Calculated properties

Calculations on Sn2Zr3ScC2 in P3m1, #156 with r2SCAN yield an average interband ε₂ between 800 and 2500 nm of 27.

Calculations on Sc3Ru2PdGa3 in P-62m with r2SCAN yield an average interband ε₂ between 800 and 2500 nm of 47.

Calculations on CuZrSc2O in P4/mmm, #123 with r2SCAN yield an average interband ε₂ between 800 and 2500 nm of 24.

Calculations on RhNi5Cr2 in Immm, #71 with r2SCAN yield an average interband ε₂ between 800 and 2500 nm of 51.

With r2SCAN, we obtain for Zr3Hf3GeSb2 in P-62m, #189 an average interband ε₂ between 800 and 2500 nm of 34.

Calculations on Hf3C2As in P6_3/mmc, #194 with r2SCAN yield an average interband ε₂ between 800 and 2500 nm of 11.

With r2SCAN, we obtain for Ga2Pd4Li3 in P-3m1, #164 an average interband ε₂ between 800 and 2500 nm of 33.

Calculations on InAg3Ba2Ge4 in P-4m2, #115 with r2SCAN yield an average interband ε₂ between 800 and 2500 nm of 23.

Calculations on Ir3Lu5 in P6_3/mcm, #193 with r2SCAN yield an average interband ε₂ between 800 and 2500 nm of 39.

With r2SCAN, we obtain for GaTa4C2P in P-6m2, #187 an average interband ε₂ between 800 and 2500 nm of 36.